{"compound": "Ta3Nb2C5", "space_group": "I4/mmm", "method": "r²SCAN", "cell volume V [Å³]": 223.2, "number of formula units Z": 2, "volume per atom [Å³]": 11.16}
{"compound": "Rb2SnHg2Te4", "space_group": "C2/m", "method": "LDA", "cell volume V (Z = 2) [Å³]": 599.3, "volume per atom [Å³]": 33.29}
{"compound": "InSeS", "space_group": "C2/m", "method": "HSE06+D3", "cell volume V (12 atoms) [Å³]": 278.3, "volume per atom [Å³]": 23.19}
{"compound": "ordered Hf0.5Zr1.5Pd", "space_group": "P4mm", "method": "HISS", "cell volume V [Å³]": 119.4, "number of atoms in the cell": 6}
{"compound": "xenotime erbium(III) phosphate", "method": "r²SCAN", "cell volume V [Å³]": 278.9, "number of atoms in the cell": 24}
{"compound": "β-LiAl", "space_group": "Fd-3m", "method": "PET-OMAD-S (machine-learned potential)", "cell volume V [Å³]": 252.2, "number of formula units Z": 8}
{"compound": "Cd3Hg2SSe4", "space_group": "R3m", "method": "r²SCAN+rVV10+SOC", "cell volume V (hexagonal axes) [Å³]": 834.1, "number of formula units Z": 3}
{"compound": "W3SiC4", "space_group": "P-43m", "method": "GGA-PBEsol", "cell volume V [Å³]": 97.10, "number of atoms in the cell": 8, "volume per atom [Å³]": 12.14}
{"compound": "LaCuW2O8", "space_group": "P-1", "method": "r²SCAN", "cell volume V [Å³]": 326.4, "number of atoms in the cell": 24}
{"compound": "Ca3AsSb", "space_group": "Pm-3m", "method": "WC", "cell volume V [Å³]": 159.2, "number of formula units Z": 1}
{"compound": "hexagonal magnesium boronitride", "method": "r²SCAN", "cell volume V [Å³]": 173.2, "number of formula units Z": 2, "volume per atom [Å³]": 12.37}
{"compound": "YMn2CmO3Te2", "space_group": "C222", "method": "r²SCANh", "cell volume V (36 atoms) [Å³]": 679.0, "volume per atom [Å³]": 18.86}
{"compound": "Ti2WCu6", "space_group": "P6/mmm", "method": "r²SCAN", "cell volume V (9 atoms) [Å³]": 116.4}
{"compound": "KCrVO6", "space_group": "P-1", "method": "r²SCAN+rVV10", "cell volume V (Z = 2) [Å³]": 250.9}
{"compound": "plumbic oxide (PbO2)", "space_group": "I4_1/amd", "method": "r²SCAN", "cell volume V (12 atoms) [Å³]": 192.1}
{"compound": "half-Heusler ScPtBi", "method": "PW91", "cell volume V (Z = 4) [Å³]": 280.4}